DFT results

We ran LDA on ordered InAu2Sb0.5As0.5 [#139] (remark: doubtful) and found that its D(E) averaged from about 0.2 eV below to about 0.2 eV above EF is 0.446 states/eV per atom.
When PdZr6Sb [#200] is calculated with MACE-MPA-0 (machine-learned potential), the lowest optical-branch frequency at the BZ center (negative for an imaginary mode) is 75.95 1/cm.